DFT results

1. orthorhombic Cs1 Hg1 Te3 Y1 (Cmcm, orthorhombic): r2SCAN+rVV10 shear modulus 14 GPa, E-modulus 36 GPa
2. trigonal Al3 N2 Sc9 (P3̄m1, trigonal): r²SCAN shear modulus 60.1 GPa, E-modulus 148 GPa, Poisson's coefficient ν 0.23, volumetric mass density 3.29 g/cc, bulk modulus B 93.0 GPa, A_U 0.40